With r2SCAN, we obtain for SrSbS3 [Pnma] an energy above hull of 68 meV/atom, a cohesive energy of 3.76 eV/atom, a states at Fermi level of 0.25 per eV per atom, an unenhanced Sommerfeld coefficient of 2.95 mJ/(mol K²), a density of 4.35 g/cm³ and a formation energy with spin-orbit coupling of -1.112 eV/atom.
With r2SCAN, we obtain for FeCrN2 [I-42d] an energy above hull of 71 meV/atom, a cohesive energy of 4.87 eV/atom, a states at Fermi level of 0.28 per eV per atom, an unenhanced Sommerfeld coefficient of 2.64 mJ/(mol K²) and a density of 5.21 g/cm³.
With r2SCAN, we obtain for BiPd3 [Pmmn, no. 59] an energy above hull of 0.0 meV/atom, a cohesive energy of 3.88 eV/atom, a states at Fermi level of 0.49 per eV per atom, an unenhanced Sommerfeld coefficient of 4.60 mJ/(mol K²), a density of 12.7 g/cm³ and a formation energy with spin-orbit coupling of -0.178 eV/atom.
With r2SCAN, we obtain for Ta4Nb3Co6 [R-3m] an energy above hull of 54 meV/atom, a cohesive energy of 6.23 eV/atom, a states at Fermi level of 0.91 per eV per atom, an unenhanced Sommerfeld coefficient of 27.8 mJ/(mol K²), a density of 12.2 g/cm³ and a formation energy with spin-orbit coupling of -0.118 eV/atom.
Calculations on Zr3Au2 [P4/mmm] with r2SCAN yield an energy above hull of 78 meV/atom, a cohesive energy of 5.22 eV/atom, a states at Fermi level of 0.84 per eV per atom, an unenhanced Sommerfeld coefficient of 9.95 mJ/(mol K²), a density of 10.84 g/cm³ and a formation energy with spin-orbit coupling of -0.463 eV/atom.
Calculations on CuNi8Sc3 [R3m, no. 160] with r2SCAN yield an energy above hull of 0.0 meV/atom, a cohesive energy of 4.83 eV/atom, a states at Fermi level of 0.72 per eV per atom, an unenhanced Sommerfeld coefficient of 20.4 mJ/(mol K²) and a density of 7.20 g/cm³.
With r2SCAN, we obtain for VDyB4 [Pbam, no. 55] an energy above hull of 0.0 meV/atom, a states at Fermi level of 0.17 per eV per atom, an unenhanced Sommerfeld coefficient of 2.46 mJ/(mol K²) and a density of 7.13 g/cm³.
Calculations on Ga2Pd3 [R-3m, no. 166] with r2SCAN yield an energy above hull of 37 meV/atom, a cohesive energy of 4.21 eV/atom, a states at Fermi level of 0.18 per eV per atom, an unenhanced Sommerfeld coefficient of 2.15 mJ/(mol K²) and a density of 10.39 g/cm³.
Calculations on Ga2Rh4NiSc [P4/mmm, no. 123] with r2SCAN yield an energy above hull of 0.0 meV/atom, a cohesive energy of 5.25 eV/atom, a states at Fermi level of 0.26 per eV per atom, an unenhanced Sommerfeld coefficient of 4.88 mJ/(mol K²) and a density of 9.81 g/cm³.
With r2SCAN, we obtain for Na2CePaS4 [P2/m] an energy above hull of 49 meV/atom, a cohesive energy of 4.91 eV/atom, a states at Fermi level of 0.32 per eV per atom, an unenhanced Sommerfeld coefficient of 6.08 mJ/(mol K²), a density of 4.69 g/cm³ and a formation energy with spin-orbit coupling of -1.869 eV/atom.
Calculations on AgCa2GeSi2 [Fmmm, no. 69] with r2SCAN yield an energy above hull of 1 meV/atom, a cohesive energy of 3.90 eV/atom, a states at Fermi level of 0.14 per eV per atom, an unenhanced Sommerfeld coefficient of 1.92 mJ/(mol K²) and a density of 4.01 g/cm³.
Calculations on FePt6Ga [P4/mmm] with r2SCAN yield an energy above hull of 9 meV/atom, a cohesive energy of 5.58 eV/atom, a states at Fermi level of 0.69 per eV per atom, an unenhanced Sommerfeld coefficient of 12.96 mJ/(mol K²), a density of 18.18 g/cm³ and a formation energy with spin-orbit coupling of -0.354 eV/atom.
Calculations on Al3Pt2Sr [C2/m, no. 12] with r2SCAN yield an energy above hull of 43 meV/atom, a cohesive energy of 4.95 eV/atom, a states at Fermi level of 0.32 per eV per atom, an unenhanced Sommerfeld coefficient of 4.56 mJ/(mol K²), a density of 8.10 g/cm³ and a formation energy with spin-orbit coupling of -0.949 eV/atom.
With r2SCAN, we obtain for TiVMn2 [P4/mmm] an energy above hull of 23 meV/atom, a cohesive energy of 4.11 eV/atom, a states at Fermi level of 0.79 per eV per atom, an unenhanced Sommerfeld coefficient of 7.44 mJ/(mol K²) and a density of 6.53 g/cm³.
Calculations on Sn2PtY2 [C2/m, no. 12] with r2SCAN yield an energy above hull of 33 meV/atom, a cohesive energy of 5.11 eV/atom, a states at Fermi level of 0.55 per eV per atom, an unenhanced Sommerfeld coefficient of 6.45 mJ/(mol K²), a density of 8.35 g/cm³ and a formation energy with spin-orbit coupling of -1.011 eV/atom.
With r2SCAN, we obtain for MnCrP2 [P21/m, no. 11] an energy above hull of 16 meV/atom, a cohesive energy of 3.92 eV/atom, a states at Fermi level of 0.43 per eV per atom, an unenhanced Sommerfeld coefficient of 4.00 mJ/(mol K²) and a density of 4.88 g/cm³.
With r2SCAN, we obtain for Rh3LaC [Pm-3m, no. 221] an energy above hull of 32 meV/atom, a cohesive energy of 5.99 eV/atom, a states at Fermi level of 0.17 per eV per atom, an unenhanced Sommerfeld coefficient of 2.05 mJ/(mol K²) and a density of 10.06 g/cm³.
With r2SCAN, we obtain for RuHf10Sb5 [I422, no. 97] an energy above hull of 23 meV/atom, a cohesive energy of 5.73 eV/atom, a states at Fermi level of 0.49 per eV per atom, an unenhanced Sommerfeld coefficient of 18.4 mJ/(mol K²), a density of 12.32 g/cm³ and a formation energy with spin-orbit coupling of -0.564 eV/atom.
Calculations on Sc4BSe3 [Cmmm, no. 65] with r2SCAN yield an energy above hull of 32 meV/atom, a cohesive energy of 5.30 eV/atom, a states at Fermi level of 0.28 per eV per atom, an unenhanced Sommerfeld coefficient of 5.20 mJ/(mol K²) and a density of 4.63 g/cm³.
With r2SCAN, we obtain for Pd3NiTiHf2As4 [Pm, no. 6] an energy above hull of 15 meV/atom, a cohesive energy of 4.97 eV/atom, a states at Fermi level of 0.09 per eV per atom, an unenhanced Sommerfeld coefficient of 2.3 mJ/(mol K²), a density of 9.64 g/cm³ and a formation energy with spin-orbit coupling of -0.802 eV/atom.
With r2SCAN, we obtain for Os2Ti5 [R-3m, no. 166] an energy above hull of 0.0 meV/atom, a cohesive energy of 6.17 eV/atom, a states at Fermi level of 0.68 per eV per atom, an unenhanced Sommerfeld coefficient of 11.27 mJ/(mol K²), a density of 9.49 g/cm³ and a formation energy with spin-orbit coupling of -0.502 eV/atom.
With r2SCAN, we obtain for Co2Hf3 [C2/m, no. 12] an energy above hull of 95 meV/atom, a cohesive energy of 5.94 eV/atom, a states at Fermi level of 0.69 per eV per atom, an unenhanced Sommerfeld coefficient of 8.15 mJ/(mol K²), a density of 12.59 g/cm³ and a formation energy with spin-orbit coupling of -0.245 eV/atom.
Calculations on Mn4PaGdSi4 [P4/mmm, no. 123] with r2SCAN yield an energy above hull of 0.0 meV/atom, a cohesive energy of 4.77 eV/atom, a states at Fermi level of 0.54 per eV per atom, an unenhanced Sommerfeld coefficient of 12.8 mJ/(mol K²), a density of 7.18 g/cm³ and a formation energy with spin-orbit coupling of -0.584 eV/atom.
With r2SCAN, we obtain for Ni5USi3 [Pnma, no. 62] an energy above hull of 0.0 meV/atom, a cohesive energy of 5.34 eV/atom, a states at Fermi level of 0.67 per eV per atom, an unenhanced Sommerfeld coefficient of 14.31 mJ/(mol K²), a density of 8.79 g/cm³ and a formation energy with spin-orbit coupling of -0.603 eV/atom.
Calculations on BiY4TeSe2 [P2/m, no. 10] with r2SCAN+rVV10 yield an energy above hull of 32 meV/atom, a cohesive energy of 5.17 eV/atom, a states at Fermi level of 0.39 per eV per atom, an unenhanced Sommerfeld coefficient of 7.28 mJ/(mol K²), a density of 6.61 g/cm³ and a formation energy with spin-orbit coupling of -1.682 eV/atom.
With r2SCAN, we obtain for Ga9Sr5 [R-3m, no. 166] an energy above hull of 106 meV/atom, a cohesive energy of 2.95 eV/atom, a states at Fermi level of 0.31 per eV per atom, an unenhanced Sommerfeld coefficient of 10.2 mJ/(mol K²) and a density of 5.29 g/cm³.
With r2SCAN, we obtain for Al4NiCa2Ge2 [I4/mmm, no. 139] an energy above hull of 0.0 meV/atom, a cohesive energy of 4.03 eV/atom, a states at Fermi level of 0.30 per eV per atom, an unenhanced Sommerfeld coefficient of 6.30 mJ/(mol K²) and a density of 3.82 g/cm³.
Calculations on WMo2PtN [P4/mmm] with r2SCAN yield an energy above hull of 126 meV/atom, a cohesive energy of 6.17 eV/atom, a states at Fermi level of 0.67 per eV per atom, an unenhanced Sommerfeld coefficient of 7.90 mJ/(mol K²), a density of 14.28 g/cm³ and a formation energy with spin-orbit coupling of -0.222 eV/atom.
Calculations on VPd12Sn3 [P4/mmm] with r2SCAN yield an energy above hull of 2 meV/atom, a cohesive energy of 4.42 eV/atom, a states at Fermi level of 0.26 per eV per atom, an unenhanced Sommerfeld coefficient of 9.6 mJ/(mol K²), a density of 11.16 g/cm³ and a formation energy with spin-orbit coupling of -0.438 eV/atom.
With r2SCAN, we obtain for Sc8Y [I4/mmm, no. 139] an energy above hull of 85 meV/atom, a cohesive energy of 3.95 eV/atom, a states at Fermi level of 0.96 per eV per atom, an unenhanced Sommerfeld coefficient of 20.34 mJ/(mol K²) and a density of 3.13 g/cm³.
Calculations on Ga3Zn4AuLa2 [P-4m2, no. 115] with r2SCAN yield an energy above hull of 22 meV/atom, a cohesive energy of 3.15 eV/atom, a states at Fermi level of 0.35 per eV per atom, an unenhanced Sommerfeld coefficient of 8.2 mJ/(mol K²), a density of 7.94 g/cm³ and a formation energy with spin-orbit coupling of -0.583 eV/atom.
With r2SCAN, we obtain for Sc4Ni3Pd [R-3m] an energy above hull of 10 meV/atom, a cohesive energy of 4.84 eV/atom, a states at Fermi level of 0.66 per eV per atom, an unenhanced Sommerfeld coefficient of 12.56 mJ/(mol K²) and a density of 5.93 g/cm³.